Simulation summary

CuCo2Cr6Se12 (C2/m) by r2SCAN → formation energy -0.66 eV/atom
InAl3P2As2 (P3m1), neutral missing As atom (next to 3 Al and 1 In), 72-atom supercell by r2SCAN+D4 (remark: doubtful: the moment doesn't fit the electron count, so bands are partly filled on this k-mesh) → net spin moment of the cell 0.750 μB, largest spin moment on one atom 0.076 μB
Pd2AuSn (Pmmm) by PBEsol (remark: doubtful: two programs disagree under PBEsol) → refractive index at 193 nm 1.564
Tl3Pu2SbSe6 (C2/m) by r2SCAN+rVV10 → hole mass (at 12° from the normal to the bc plane) 1.5 m_e, hole mass (along b) 4.8 m_e, hole mass (at 12° from c) 4.9 m_e
Sc4Rh7Ge6 (Im-3m), Nb substituting for Sc, 1 in 8 by rev-vdW-DF2 (remark: doubtful: it includes the strain energy of another functional's geometry) → substitution energy 1.86 eV
Co3Ni2Rh2 (C2/m) by r2SCAN + SOC → spin magnetisation 1.32 T
Hf2CuAl3 (R-3m) by r2SCAN → reflectance (450 nm) 51 %, reflectance (550 nm) 50 %, reflectance (633 nm) 49 %, reflectance (650 nm) 49 %
InS (R-3m), atomically thin sheet, 4-layer-thick film by r2SCAN+D3(BJ) → cleavage energy 0.28 J/m2
TaPtSe5 (Cmcm) by r2SCAN+rVV10 → mean Bader charge (Pt) 0.12 e, mean Bader charge (Ta) 1.85 e, mean Bader charge (Se) -0.39 e
TiIrSn (F-43m) by r2SCAN → net magnetic moment 0.32 μB/atom
NbOI3 (C2), 600 K by r2SCAN+rVV10 → lattice thermal conductivity (b) 3.8 W/(m K)
Al(110) (Fm-3m) grown on Ag2ZnSiS4(010) (Pc) by r2SCAN+rVV10 (remark: this method failed a lab check: work of separation) → work of separation 0.781 J/m²